Calculated properties

[r2SCAN with HSE06 band edges] orthorhombic Y2TiO5 in Pnma, Al on Ti's site, in the growth that favours it most: formation energy at the VBM for charge state -1 = 2.60 eV
[r2SCAN+rVV10 with HSE06 band edges] Ca4As3 in Pbam, Se on As's site, site 8i at 0.16 0.18 0.23, in the growth that favours it most (remark: further charges may be stable): formation energy at the VBM for charge state +1 = -0.18 eV, formation energy at the VBM for charge state 0 = 0.66 eV
[r2SCAN+rVV10 with HSE06 band edges] BiS2 in C2/m, H at an interstitial site, in the growth that favours it most: formation energy at the VBM for charge state +1 = 0.37 eV, formation energy at the VBM for charge state -1 = 2.85 eV
[r2SCAN with HSE06 band edges] polar orthorhombic ZrO2, Sb substitutional on Zr, in the growth that favours it most: formation energy at the VBM for charge state +1 = -2.20 eV, formation energy at the VBM for charge state 0 = 1.27 eV, formation energy at the VBM for charge state -1 = 4.20 eV
[r2SCAN with HSE06 band edges] Cu2CdGeSe3S in Cm, Se vacancy, site 2a at 0.63 0 0.21, in the growth that favours it most (remark: further charges may be stable): formation energy at the VBM for charge state 0 = 1.62 eV
[r2SCAN with HSE06 band edges] Y3Au3Sb4 in I-43d, Sn substitutional on Sb, in the growth that favours it most (remark: further charges may be stable): formation energy at the VBM for charge state +2 = 0.36 eV, formation energy at the VBM for charge state +1 = 0.55 eV, formation energy at the VBM for charge state 0 = 0.69 eV, formation energy at the VBM for charge state -1 = 0.88 eV
[r2SCAN+rVV10 with HSE06 band edges] BaAgAs in P63/mmc, O substitutional on As, in the growth that favours it most: formation energy at the VBM for charge state +1 = 2.90 eV, formation energy at the VBM for charge state 0 = 3.17 eV, formation energy at the VBM for charge state -1 = 3.62 eV
[r2SCAN+rVV10 with HSE06 band edges] SnHPO4 in P21/c, O vacancy, site 4e at 0.49 0.08 0.77, in equilibrium with the phases into which the crystal would decompose (remark: further charges may be stable): formation energy at the VBM for charge state +2 = -2.13 eV, formation energy at the VBM for charge state 0 = 0.41 eV
[r2SCAN with HSE06 band edges] chalcopyrite BeSnP2, P on the Sn site, in the growth that favours it most: formation energy at the VBM for charge state +1 = 0.35 eV, formation energy at the VBM for charge state 0 = 1.66 eV
[r2SCAN with HSE06 band edges] CaGe4O9 in C2, interstitial H, in the growth that favours it most: formation energy at the VBM for charge state +1 = -2.60 eV, formation energy at the VBM for charge state -1 = 5.80 eV
[r2SCAN with HSE06 band edges] kesterite Ag2ZnSiSe4, F substitutional on Se, in the growth that favours it most: formation energy at the VBM for charge state +1 = 0.32 eV, formation energy at the VBM for charge state -1 = 3.84 eV
[r2SCAN with HSE06 band edges] Ga8As7P in F-43m, C substitutional on P, in the growth that favours it most: formation energy at the VBM for charge state 0 = 2.21 eV, formation energy at the VBM for charge state -1 = 2.24 eV
[r2SCAN with HSE06 band edges] NaNdTiO4 in P4/nmm, Mg on Na's site, in the growth that favours it most (remark: further charges may be stable; The perfect crystal gains by a distortion that a defect or a carrier set off in another calculation, so it is probably unstable at 0 K, and these numbers are for the undistorted form): formation energy at the VBM for charge state +1 = -2.74 eV
[r2SCAN+rVV10 with HSE06 band edges] orthorhombic SiP in Cmc21, Si vacancy, site 4a at 0 0.2 0.44, in the growth that favours it most (remark: further charges may be stable): formation energy at the VBM for charge state 0 = 2.20 eV, formation energy at the VBM for charge state -1 = 3.49 eV, formation energy at the VBM for charge state -2 = 4.85 eV
[r2SCAN with HSE06 band edges] Na3Sn2ClF6 in R-3c, O on F's site, in the growth that favours it most (remark: further charges may be stable): formation energy at the VBM for charge state -1 = 3.84 eV
[r2SCAN with HSE06 band edges] scheelite-type CaSeO4, S substitutional on O, in equilibrium with the phases into which the crystal would decompose: formation energy at the VBM for charge state +1 = 5.41 eV, formation energy at the VBM for charge state 0 = 7.54 eV